Formula  Theory  Shortest interatomic distance across the interface [angstrom]  Interface dipole (ID) [eV]
hexagonal BeO(10-10) covered by orthorhombic Ni<sub>3</sub>B(010)  r2SCAN+rVV10  1.93  0.60
cubic MgO(100) covered by cubic YSb(100)  r2SCAN+rVV10  2.26  1.06
cubic BeTe(110) covered by monoclinic Pd<sub>5</sub>B<sub>2</sub>(100)  r2SCAN+rVV10  2.21  0.244
Fm-3m Ag(100) on I41/a BaWO4(001)  r2SCAN+rVV10  2.51  0.757
orthorhombic ZrGeTe<sub>4</sub>(010) covered by cubic HoRh(110)  r2SCAN+rVV10  2.53  -0.556
hexagonal BN(0001) covered by hexagonal AuSn(10-11), lattice match 2  r2SCAN+rVV10  2.94  0.746
I-4 Ni3P(110) on Fm-3m KH(100)  r2SCAN+rVV10  1.60  4.00
cubic AlP(110) covered by cubic YRh<sub>2</sub>(110)  r2SCAN+rVV10  2.23  -0.56
cubic BaSnO<sub>3</sub>(100) covered by tetragonal V<sub>3</sub>B<sub>2</sub>(100)  r2SCAN+rVV10  1.97  -0.436
tetragonal WO<sub>3</sub>(001) covered by cubic NdCd(100)  r2SCAN+rVV10  2.42  -2.93
cubic Li<sub>3</sub>NbO<sub>4</sub>(100) covered by cubic Ag(100)  r2SCAN+rVV10  2.52  1.18
rhombohedral NaN<sub>3</sub>(01-12) covered by cubic Au(100)  r2SCAN+rVV10  2.56  0.995